Within vdW-DF-cx, Cs₂Sb in Pnma is found to have a cell volume of 1106 Å³, a number of formula units Z of 8 and a volume per atom of 46.07 Å³.